We ran BEEF-vdW on CdTl4P4Se (R3m) (under uniaxial strain of +1.2% in the [1-100] direction) and found that its energy relative to the unstrained cell is 0.656 meV/atom and its uniaxial stress, positive in tension is 0.651 GPa.
When In2Ga4PAs5 (Pmm2) (under uniaxial strain of -2.4% in the [001] direction) is calculated with PBEsol, the energy relative to the unstrained cell is 2.898 meV/atom and the uniaxial stress, positive in tension is -1.574 GPa.
When indium bismuth antimonide (In4BiSb3) (P-43m) (under uniaxial strain of +2.4% in the [001] direction, other dimensions fixed) is calculated with optB88-vdW, the energy relative to the unstrained cell is 3.005 meV/atom and the uniaxial stress, positive in tension is 1.084 GPa.
When Ag2GeS3 (Cc) (ε_biax = +1% in the (010) plane) is calculated with PET-OMAD-S (machine-learned potential), the energy relative to the unstrained cell is 1.113 meV/atom and the mean in-plane stress, positive in tension is 0.822 GPa.
When ordered Mg0.5Zn0.5O (Pmn21) (ε_biax = +0.8% in the (001) plane) is calculated with rigid-ion Morse (force field), the energy relative to the unstrained cell is 0.295 meV/atom and the mean in-plane stress, positive in tension is 0.470 GPa.
When ordered CrS1.5Se0.5 (P3m1) ((0001)-plane biaxial strain: +1%, cell clamped out of plane) is calculated with r2SCAN+rVV10, the energy relative to the unstrained cell is 2.620 meV/atom and the mean in-plane stress, positive in tension is 2.499 GPa.
We ran PBEsol on titanium aluminum nitride (Ti3AlN) (Pm-3m) (ε_biax = -3% in the (111) plane) and found that its energy relative to the unstrained cell is 18.14 meV/atom and its mean in-plane stress, positive in tension is -7.610 GPa.
When Hf2Sn3S2Se8 (P3m1) (+4.5% biaxial strain in the (0001) plane, other dimensions held) is calculated with rev-vdW-DF2 (remark: doubtful: two programs disagree under rev-vdW-DF2), the energy relative to the unstrained cell is 38.86 meV/atom.
When BaAg2Pd (Cmcm) (-1.6% biaxial strain in the (100) plane) is calculated with PET-MAD-S 1.6 (machine-learned potential), the energy relative to the unstrained cell is 2.017 meV/atom and the mean in-plane stress, positive in tension is -0.814 GPa.
When face-centered cubic Au (ε_biax = -1.5% in the (111) plane) is calculated with N12 (remark: doubtful), the energy relative to the unstrained cell is 3.252 meV/atom.
When iron palladium sulfide (FePdS2) (P-6m2) (under uniaxial strain of -1% in the [0001] direction) is calculated with MACE-MPA-0 (machine-learned potential), the energy relative to the unstrained cell is 1.200 meV/atom and the uniaxial stress, positive in tension is -2.533 GPa.
When Sc4SiGeO10 (I-4m2) (+1.5% [110]/[001] shear strain) is calculated with rigid-ion Morse (force field), the energy relative to the unstrained cell is 0.865 meV/atom and the shear stress is 1.448 GPa.
We ran PET-OMat-S (machine-learned potential) on SrAg2AuGa4 (I4/mmm) (+3.6% uniaxial strain along [001]) (remark: doubtful: it relaxed to a cell whose proportions differ from the given one's by over 8%) and found that its energy relative to the unstrained cell is 2.685 meV/atom and its uniaxial stress, positive in tension is 0.899 GPa.
We ran r2SCAN on Zr3Co3Zn2Hg (Amm2) (-1.5% biaxial strain in the (001) plane) (remark: doubtful) and found that its energy relative to the unstrained cell is 4.273 meV/atom and its mean in-plane stress, positive in tension is -2.888 GPa.
When rutile MgF2 (ε_biax = -2% in the (001) plane) is calculated with r2SCAN, the energy relative to the unstrained cell is 6.444 meV/atom and the mean in-plane stress, positive in tension is -4.404 GPa.
When TaGaSeCl4 (C2) (under uniaxial strain of -1% in the [100] direction) is calculated with r2SCAN+rVV10, the energy relative to the unstrained cell is 0.180 meV/atom and the uniaxial stress, positive in tension is -0.221 GPa.
When Ba2SrCaO4 (P2/m) (+5.4% shear strain between [100] and [010]) is calculated with r2SCAN, the energy relative to the unstrained cell is 7.301 meV/atom and the shear stress is 2.371 GPa.
We ran Stillinger-Weber (force field) on ordered Hg0.4Zn0.6S (R3m) (under uniaxial strain of +2% in the [11-20] direction, other dimensions fixed) and found that its energy relative to the unstrained cell is 3.510 meV/atom and its uniaxial stress, positive in tension is 2.585 GPa.
We ran GFN1-xTB (tight binding) on GeSi5 (I-4m2) (under uniaxial strain of -1% in the [110] direction) and found that its energy relative to the unstrained cell is 0.600 meV/atom and its uniaxial stress, positive in tension is -0.853 GPa.
When Pd3In7 (Im-3m) (-1.2% uniaxial strain along [001]) is calculated with MACE-MPA-0 (machine-learned potential), the energy relative to the unstrained cell is 0.933 meV/atom and the uniaxial stress, positive in tension is -1.128 GPa.
We ran r2SCAN on MgGeN2 (R-3m) (under uniaxial strain of +0.5% in the [1-100] direction) and found that its energy relative to the unstrained cell is 0.305 meV/atom and its uniaxial stress, positive in tension is 2.052 GPa.
When intermetallic Ca3Mg (Cmcm) (under uniaxial strain of +1.5% in the [001] direction, other dimensions fixed) is calculated with r2SCAN (remark: doubtful), the energy relative to the unstrained cell is 0.873 meV/atom.
We ran HSE06 on intermetallic WMnFeAl (F-43m) (ε_biax = +2% in the (001) plane) and found that its energy relative to the unstrained cell is 16.60 meV/atom and its mean in-plane stress, positive in tension is 10.64 GPa.
We ran PET-MAD-S 1.6+D3(BJ) (machine-learned potential) on BSi2As (I-42d) (ε_biax = -0.75% in the (001) plane) and found that its energy relative to the unstrained cell is 1.148 meV/atom and its mean in-plane stress, positive in tension is -1.524 GPa.
We ran PET-MAD-S 1.6 (machine-learned potential) on YBi3O4Se2 (Amm2) (+1% biaxial strain in the (001) plane, other dimensions held) and found that its energy relative to the unstrained cell is 2.626 meV/atom and its mean in-plane stress, positive in tension is 2.248 GPa.
We ran WC on ordered Mg0.5Hg0.5Se (P-4m2) (ε_biax = +3.6% in the (001) plane) and found that its energy relative to the unstrained cell is 7.945 meV/atom and its mean in-plane stress, positive in tension is 1.274 GPa.
We ran SevenNet-l3i5 (machine-learned potential) on calcium copper fluoride (Ca2CuF8) (C2/m) ((010)-plane biaxial strain: +3%, cell clamped out of plane) and found that its energy relative to the unstrained cell is 11.69 meV/atom and its mean in-plane stress, positive in tension is 4.260 GPa.
When intermetallic Cu5Zn4In (P4/mmm) (under uniaxial strain of +1.6% in the [110] direction) is calculated with PBEsol (remark: doubtful), the energy relative to the unstrained cell is 1.118 meV/atom.
When intermetallic NbCu2CoAl2 (Pmma) (under uniaxial strain of -1% in the [010] direction) is calculated with PET-MAD-S 1.6 (machine-learned potential), the energy relative to the unstrained cell is 0.522 meV/atom and the uniaxial stress, positive in tension is -1.348 GPa.
We ran PBEsol on Cu3PS4 (Pmn21) (ε_biax = -0.5% in the (010) plane) and found that its energy relative to the unstrained cell is 0.423 meV/atom and its mean in-plane stress, positive in tension is -0.809 GPa.
When intermetallic CrCoPt6 (P4mm) (ε_biax = -2% in the (001) plane) is calculated with PET-OMat-S (machine-learned potential), the energy relative to the unstrained cell is 9.885 meV/atom and the mean in-plane stress, positive in tension is -5.763 GPa.
When fcc Pd ((111)-plane biaxial strain: +1.5%, cell clamped out of plane) is calculated with GFN1-xTB (tight binding), the energy relative to the unstrained cell is 7.167 meV/atom and the mean in-plane stress, positive in tension is 4.334 GPa.